First-principles data

CGa2S (P-4m2) by PBEsol => softest optical mode frequency at q = 0 (negative if unstable) 145.4 cm^-1, mean electronic dielectric constant ε∞ 8.237, κl,avg (300 K) 44.77 W/(m K), in-plane (⊥ c) lattice thermal conductivity at room temperature 50.70 W/(m K), lattice thermal conductivity κL along c at room temperature 32.89 W/(m K), orientation-averaged phonon thermal conductivity at room temperature for isotopically pure material 47.04 W/(m K)
Ca3S2Se (P-3m1), F substitutional on Se by HSE06 => (0/+) level relative to the valence band maximum 3.06 eV, (0/+) level's depth below the conduction band minimum 0.05 eV
wurtzite BeO, interstitial Ga (Ga_i) diffusion, 1+ charge state by r²SCAN => migration energy barrier Em parallel to the (0 0 1) plane 1.48 eV, upper limit on E_mig for 3D diffusion 2.19 eV
Hf2In3B2 (P-6m2) by r²SCAN => density 9.48 g/cc, cohesive energy Ec 5.10 eV/atom, Fermi-level density of states 0.383 per eV per atom
Ca3LaZn8 (R3m) by r²SCAN => reflectivity at 450 nm 66 %, reflectivity at 550 nm 68 %, reflectivity at 633 nm 76 %, reflectivity at 650 nm 77 %
Ca2MnZrO6 (P21/c) by r2SCAN+U => elastic stiffness C44 106 GPa, elastic stiffness C55 89.7 GPa, elastic stiffness C66 117 GPa, elastic stiffness C15 0.2 GPa, elastic stiffness C25 3.7 GPa, elastic stiffness C35 -3.0 GPa
AlAuPdTi (F-43m) by r²SCAN => L* (CIELAB colour) 70, a* (CIELAB colour) -2, color parameter b* -1, C*ab 2
CeCs4S8Y3 (R-3m) by r2SCAN+rVV10 => spin splitting between the valence band edges 2.00 eV, opposite-spin conduction band edge above the CBM 0.04 eV